Simulation summary

## YPS (space group Pnma)
DFT-r2SCAN results
E_form: -1.80 eV atom⁻¹

## Hg3Pb2S6Sn (space group P3m1)
PET-OMat-S (machine-learned potential) results
E_form: -0.23 eV atom⁻¹

## MnNbTe4 (space group P2/m)
r2SCAN+rVV10 results
E_form: -0.42 eV atom⁻¹

## In2Si2O7 (space group C2/m)
DFT-r2SCAN results
E_form: -2.51 eV atom⁻¹

## Ru2ZnSn (space group Fm-3m)
r2SCAN+rVV10 results
E_form: -0.08 eV atom⁻¹

## ScAl2Si2 (space group P-3m1)
AM05 results
E_form: -0.31 eV atom⁻¹

## Ti3V (space group Fm-3m)
DFT-r2SCAN results
E_form: -0.01 eV atom⁻¹

## PuZn2 (space group Fd-3m)
DFT-r2SCAN results
E_form: -0.30 eV atom⁻¹

## FeLaSr (space group Cmcm)
DFT-HSE06 results
remark: doubtful: it relaxed to a cell whose proportions differ from the given one's by over 8%
E_form: 0.15 eV atom⁻¹

## GaAl3N3P (space group Cm)
PET-MAD-S 1.6 (machine-learned potential) results
E_form: -0.93 eV atom⁻¹

## MoO4Zn2 (space group P4_122)
DFT-r2SCAN results
E_form: -1.75 eV atom⁻¹

## AtBaF (space group P4/nmm)
r2SCAN+rVV10 results
E_form: -3.09 eV atom⁻¹

## HRu (space group Fm-3m)
OFR2 results
remark: doubtful: it includes the strain energy of another functional's geometry
E_form: 0.13 eV atom⁻¹

## C2MgN2Se2 (space group P2_1/c)
DFT (LDA) results
remark: doubtful: it includes the strain energy of another functional's geometry
E_form: 0.02 eV atom⁻¹

## GePtU (space group Imm2)
DFT-r2SCAN results
E_form: -0.87 eV atom⁻¹

## MoSe8Sn2W (space group P3m1)
DFT (LDA) results
remark: doubtful: it includes the strain energy of another functional's geometry
E_form: -0.26 eV atom⁻¹